## InAlP2 [Cm]
DFT (r2SCAN) results
total magnetic moment: 0.00 μB per formula unit

## La3PtO7 [Cmcm]
DFT (r2SCAN) results
magnetic moment: 1.00 μB per formula unit

## MnFe5 [P63mc]
DFT (r2SCAN) results
total magnetic moment: 16.22 μB per formula unit

## K4CuP2 [R-3m]
DFT-PBEsol results
remark: another spin order may be lower
magnetic moment: 0.99 μB/formula unit

## KV3Te3 [P-1]
r2SCAN+rVV10 results
total spin moment: 0.00 μB per formula unit

## Sr3YO4 [C2/m]
r2SCAN+rVV10 results
total spin moment per formula unit: 0.00 μB

## β-aluminum telluride [P21/c]
r2SCAN+rVV10 results
magnetic moment: 0.00 μB per formula unit

## LaCoSi2 [Cmcm]
DFT (r2SCAN) results
remark: the magnetic order is undecided
magnetic moment: 0.00 μB per formula unit